| Compound | Space group | Functional | Zero-frequency electronic refractive index | High-frequency dielectric constant | Refractive index n (λ = 589 nm) | Long-wavelength birefringence | Birefringence Δn at 589 nm | Direct absorption onset at α = 1 μm⁻¹ [eV] |
|---|---|---|---|---|---|---|---|---|
| orthorhombic YMoN₃ | Cmcm, #63 | r2SCAN shifted to the HSE06 gap | 2.90 | 8.40 | 3.25 | 0.311 | 0.538 | 1.96 |
| orthorhombic K₂BaCu(NO₂)₆ | Fmmm, #69 | r2SCAN shifted to the HSE06 gap | 1.66 | 2.76 | 1.70 | 0.071 | 0.086 | 2.77 |